Calculated properties

At the SevenNet-0 (machine-learned potential) level, Sc2GeTe4 (Fd-3m) shows a unit cell volume (Z = 8) of 1838 Å³ and a volume per atom of 32.83 Å³.

According to r²SCAN, VNbMgB6 (P-6m2) has a unit cell volume of 78.39 Å³, a number of atoms in the cell of 9 and a volume per atom of 8.710 Å³.